tetragonal lithium magnesium fluoride (Li2MgF4) (P4_122, #91) | r2SCAN+rVV10 | unit cell volume: 276.1 Å³ | number of formula units Z: 4 | volume per atom: 9.860 Å³
tetragonal actinium rhodium nitride (AcRhN) (P4_2/mmc, #131) | r2SCAN | unit cell volume: 116.5 Å³ | number of formula units Z: 2
monoclinic titanium platinum nickel silicide (Ti3Pt2NiSi3) (Cc, #9) | SevenNet-l3i5 (machine-learned potential) | cell volume V: 580.9 Å³ | number of atoms in the cell: 36
rock-salt RbBr (Fm-3m) | r2SCANh | volume of the unit cell: 331.8 Å³ | number of formula units Z: 4
monoclinic indium neptunium fluoride (In3NpF7) (Cm, #8) | r2SCAN | cell volume V (Z = 2): 457.2 Å³
hcp Zn (P6_3/mmc, #194) | vdW-DF2 | volume of the conventional unit cell (2 atoms): 31.44 Å³ | volume per atom: 15.72 Å³
hexagonal scandium nitride (ScN) (P6_3/mmc, #194) | PBE | conventional cell volume (Z = 2): 47.64 Å³ | volume per atom: 11.91 Å³
TaNbN (P4/nmm) | PBEsol | unit-cell volume: 77.13 Å³ | number of atoms in the cell: 6
orthorhombic sodium manganese fluoride (Na2MnF4) (Pbam, #55) | r2SCAN | conventional cell volume: 175.8 Å³ | number of formula units Z: 2
rhombohedral platinum tin antimonide (Pt4Sn7Sb6) (R3, #146) | PBE | unit cell volume (hexagonal axes): 1309 Å³ | number of atoms in the cell: 51
Ni2AuGa (Fm-3m) | r2SCAN | cell volume V (16 atoms): 207.9 Å³
tetragonal Mg-Zr-Pt compound Mg2Zr7Pt (P4mm, #99) | r2SCAN | conventional cell volume: 219.4 Å³ | number of atoms in the cell: 10
orthorhombic ruthenium iridium oxide (RuIrO4) (Cmmm, #65) | r2SCAN | volume of the conventional unit cell (Z = 2): 126.4 Å³
tetragonal Sc-La-Y-Ag compound ScLaYAg (P4mm, #99) | r2SCAN (remark: doubtful: it relaxed to a cell whose proportions differ from the given one's by over 8%) | unit cell volume (4 atoms): 110.5 Å³
hexagonal Ag-Cd compound AgCd (P-6m2, #187) | CHGNet 0.3.0 (machine-learned potential) | unit cell volume (Z = 1): 39.29 Å³
orthorhombic yttrium chromium sulfide (Y2Cr2S5) (Pna2_1, #33) | r2SCAN+rVV10 | cell volume V: 716.4 Å³ | number of atoms in the cell: 36